DFT results

Calculations on Y₄Rh₃PtSbTe₃ (No. 160) with r2SCAN+rVV10 yield a cell volume V (hexagonal axes, Z = 3) of 825.5 Å³.
With DFT (r2SCAN), we obtain for Ca₂Ir₂Si₂B (No. 12) a cell volume V of 247.7 Å³ and a number of formula units Z of 2.
With hybrid DFT (HSE06), we obtain for B2 ZnMn (No. 221) a cell volume V of 31.07 Å³, a number of atoms in the cell of 2 and a volume per atom of 15.53 Å³.
With optB88-vdW, we obtain for K₃CdB₅O₁₀ (No. 14) a cell volume V of 1024 Å³ and a number of atoms in the cell of 76.
With DFT (r2SCAN), we obtain for Zr2Nb3MoN6 (Amm2) a cell volume V of 263.2 Å³ and a number of formula units Z of 2.
With DFT (r2SCAN), we obtain for KGaS₂ (No. 5) a cell volume V (16 atoms) of 490.4 Å³.
Calculations on ordered Mg₀.₇₅Zn₀.₂₅FeP₄O₁₂ (No. 3) with r2SCAN+U yield a cell volume V of 863.3 Å³ and a number of atoms in the cell of 72.
With DFT (LDA), we obtain for CdGaBiSe (No. 160) a cell volume V (hexagonal axes) of 347.9 Å³, a number of formula units Z of 3 and a volume per atom of 28.99 Å³.